{"formula": "KHO", "sg": "P21/c", "xc": "GGA-PBEsol", "conventional cell volume (12 atoms) [Å³]": 158.2, "volume per atom [Å³]": 13.18}
{"formula": "Na2ZnO2", "sg": "I4/mmm, No. 139", "xc": "PBEsol+D3(BJ)", "conventional cell volume (Z = 2) [Å³]": 134.8}
{"formula": "tetragonal Mn2Sb", "sg": "P4/nmm", "xc": "PET-OMat (a learned potential that was trained on PBE), at its own relaxed structure and not DFT's", "conventional cell volume (6 atoms) [Å³]": 101.0}
{"formula": "Na3Dy5Cl18", "sg": "P3", "xc": "r²SCAN", "conventional cell volume (26 atoms) [Å³]": 592.0}